[r²SCAN] alpha-GaN, Cd-on-Ga substitution adjacent to a Li-on-Ga substitution: metastable (−1/−2) charge transition level above the VBM = 0.64 eV
[r²SCAN] monoclinic HfO2 (space group P21/c), S on O's site next to Y on Hf's site (remark: a level of S_O–Y_Hf may be missing): metastable (+4/+3) charge transition level above the VBM = -0.12 eV, metastable (+3/+2) charge transition level above the VBM = 1.23 eV, metastable (+2/+1) charge transition level above the VBM = 0.59 eV, metastable (+1/0) charge transition level above the VBM = 1.73 eV, metastable (0/−1) charge transition level above the VBM = 1.22 eV
[r²SCAN] bixbyite In2O3, C-on-O substitution: metastable (+3/+2) charge transition level above the VBM = 0.74 eV